Calculated properties

| compound | space group | system | method | remark | result |
|---|---|---|---|---|---|
| YCu₃(OH)₆Cl₃ | No. 164 | T = 300 K | DFT-r2SCAN | - | frequency below which heat is carried (50%) 52 cm-1; frequency below which heat is carried (90%) 210 cm-1 |
| RbGdMgSe3 | Cmcm | - | r²SCAN+rVV10 | - | mean Bader charge (Rb) 0.82 e; mean Bader charge (Gd) 1.86 e; mean Bader charge (Mg) 1.63 e; mean Bader charge (Se) -1.44 e |
| BaAlGe | No. 198 | - | DFT-r2SCAN | - | states at the Fermi level 0.17 per eV per atom |
| Ba₂RhPd₃Ge₄ | No. 115 | - | DFT-r2SCAN | - | electrons per atom (filled shells, Ba 5p) 6.0; band centre from the Fermi level (filled shells, Ba 5p) -13.28 eV; electrons per atom (filled shells, Rh 4d) 8.4; band centre from the Fermi level (filled shells, Rh 4d) -2.56 eV; electrons per atom (filled shells, Pd 4d) 9.3; band centre from the Fermi level (filled shells, Pd 4d) -3.40 eV |
| NiCoP4O12 | C2/c | - | r²SCAN+U | - | rms displacement along one axis at 0 K (Ni) 0.040 Å; rms displacement along one axis at 0 K (Co) 0.042 Å; rms displacement along one axis at 0 K (P) 0.040 Å; rms displacement along one axis at 0 K (O) 0.060 Å |
| Ba₃Al₂F₁₂ | No. 58 | titanium incorporated on the aluminum sublattice (Ti(Al)) | r²SCAN with HSE06 band edges | - | zero phonon line (electron capture at charge +1) 4.72 eV; relaxation energy (electron capture at charge +1) 1.59 eV; mean phonon energy (electron capture at charge +1) 69 meV; lower bound on the Huang Rhys factor (electron capture at charge +1) 23.0; classical barrier to nonradiative capture (electron capture at charge +1) 1.53 eV; emission peak if radiative (electron capture at charge +1) 3.13 eV |
| Ba₃SrCa₂F₆ | No. 12 | - | DFT-r2SCAN | - | volume 27 Å³ per atom |
| amorphous Al2O3 | - | interstitial N | DFT-HSE06 | this method failed its lab check; a learned potential made the glass | standard deviation over sites of the transition level above valence band (+1/0) 0.21 eV; standard deviation over sites of the transition level above valence band (0/-1) 0.41 eV; standard deviation over sites of the transition level above valence band (-1/-2) 0.42 eV; standard deviation over sites of the transition level above valence band (-2/-3) 0.84 eV; standard deviation over sites of the transition level above valence band (0/-2) 0.35 eV; standard deviation over sites of the transition level above valence band (-1/-3) 0.49 eV |
| GeSn₆C | No. 38 | - | PET-MAD-S 1.6 (machine-learned potential) | - | elastic Debye temperature 197.3 K |
| Tm₄(Te₄O₁₀)(SO₄)₄ | No. 2 | - | DFT-r2SCAN | - | mean Bader basin volume (Tm) 12.3 Å³; mean Bader basin volume (Te) 19.6 Å³; mean Bader basin volume (S) 3.3 Å³; mean Bader basin volume (O) 15.9 Å³ |
| BaTiGe₂O₇ | No. 5 | n-type carriers | r²SCAN + SOC | The electrons are so heavy that they may hop rather than move in bands, which the calculation assumes | Seebeck coefficient at 600 K (doping 1e+18 per cm³) -803 μV/K; Seebeck coefficient at 600 K (doping 1e+19 per cm³) -605 μV/K; Seebeck coefficient at 600 K (doping 1e+20 per cm³) -406 μV/K; Seebeck coefficient at 600 K (doping 1e+21 per cm³) -203 μV/K |
| RbLiSiF₆ | No. 149 | - | DFT-r2SCAN | - | field gradient Vzz (Rb) -7.53 ×10²¹ V/m²; field gradient's asymmetry (Rb) 0.00; quadrupole coupling size (Rb) 24.3 MHz; highest NQR line (Rb) 12.2 MHz; field gradient Vzz (Li) 0.045 ×10²¹ V/m²; field gradient's asymmetry (Li) 0.00 |
| HgCoS₂ | No. 194 | - | MACE-MPA-0 (machine-learned potential) | doubtful: it relaxed to a cell whose proportions differ from the given one's by over 8% | shear modulus (Hill average) 11.42 GPa; Young's modulus (Hill average) 31.07 GPa; elastic constant C11 70.73 GPa; elastic constant C12 36.38 GPa; elastic constant C13 28.72 GPa; elastic constant C33 35.00 GPa |
| Ba2Ag2SeS2 | C2/m | - | r²SCAN+rVV10 | - | electron mass (at 13° from the normal to the bc plane) 0.31 m_e; electron mass (along b) 0.33 m_e; electron mass (at 13° from c) 0.48 m_e |
| Sc₂CoAs | No. 38 | under biaxial strain of +2.4% in the (010) plane | DFT-HSE06 | - | density of states within about 0.2 eV of the Fermi level 0.033 states/eV per atom; energy relative to the unstrained cell 14.92 meV/atom; mean in-plane stress, positive in tension 5.615 GPa |
| RbLi3Cd4F12 | Im-3 | - | DFT-HSE06 | - | theoretical band gap 5.6 eV |
| Ba₂Au₄Ga₃Bi | No. 115 | - | DFT-r2SCAN | - | states at the Fermi level 0.52 per eV per atom |
| C₇H₅NO₅ | No. 2 | (001) in-plane biaxial strain of +1.5%, no out-of-plane cell relaxation | DFT (LDA) | - | theoretical band gap 2.6 eV |
| Li₂BaPaF₈ | No. 82 | - | DFT-r2SCAN | - | magnetisation 0.068 T |
| V₆NiSb | No. 200 | - | DFT-r2SCAN | - | electrons per atom (filled shells, V 3d) 4.0; band centre from the Fermi level (filled shells, V 3d) -1.65 eV; electrons per atom (filled shells, Ni 3d) 8.7; band centre from the Fermi level (filled shells, Ni 3d) -2.50 eV; electrons per atom (filled shells, Sb 5s) 1.4; band centre from the Fermi level (filled shells, Sb 5s) -11.26 eV |
| CrRuIrGa | No. 160 | -1% [1-100] uniaxial strain | PBEsol+DMFT | - | largest lasting moment of a d shell in the paramagnet 2.462 μB; largest instantaneous moment of a d shell 2.882 μB |
| Ba2Pd4In3Bi | P-4m2 | - | DFT-r2SCAN | - | quadrupole coupling size (Bi) 318 MHz; highest NQR line (Bi) 53.0 MHz |
| Cd₄P₂I₃ | No. 61 | - | rev-vdW-DF2 | - | energy of formation -0.3 eV per atom |
| NbNi | No. 63 | - | mTASK | - | density of states within about 0.2 eV of the Fermi level 0.979 states/eV per atom; mean Fermi velocity 3.005 10⁵ m/s |
| Pb₂TeO₆ | No. 163 | - | DFT-HSE06 | - | theoretical least direct gap 2.65 eV; theoretical band gap with spin-orbit coupling 2.15 eV; theoretical least direct gap with spin-orbit coupling 2.61 eV |
| amorphous Ge19Sn5Se76 | - | - | r²SCAN+rVV10 | a learned potential made the glass; its conductivities tend to be high | Cahill-Pohl minimum thermal conductivity at 300 K 0.24 W/(m K); Cahill-Pohl minimum thermal conductivity at high temperature 0.24 W/(m K); longitudinal speed of sound 2.05 km/s; transverse speed of sound 1.10 km/s |
| YVGe | P4/nmm | - | DFT-r2SCAN | - | bulk modulus 101 GPa |
| Gd₆IrO₁₂ | No. 148 | - | DFT-r2SCAN | - | gap slope with pressure -14.7 meV/GPa; theoretical gap slope with log volume 2.17 eV; log moment slope with log volume 0.03; hydrostatic bulk modulus 148 GPa |
| Cd₂V₂O₇ | No. 2 | silicon incorporated on the vanadium sublattice (Si(V)) | r²SCAN, against HSE06's band edges | - | defect's donor level, below the conduction-band bottom 2.62 eV |
| BaAl₂O₄ | No. 182 | under biaxial strain of +2.4% in the (0001) plane | DFT-HSE06 | doubtful | hole mass (harmonic mean over directions) 2.556 m_e |
| KLi4NbO5 | P-1 | F on O's site, site 2i at 0.47 0.16 0.78, in the growth that favours it most | r²SCAN with HSE06 band edges | further charges may be stable | formation energy with Fermi level in mid gap -0.01 eV |
| C10H12N2O11S2U | P-1 | - | r²SCAN+rVV10 | - | energy above hull 155 meV/atom; cohesive energy 5.01 eV/atom; density 2.67 g/cm³; formation energy with spin-orbit coupling -0.846 eV/atom |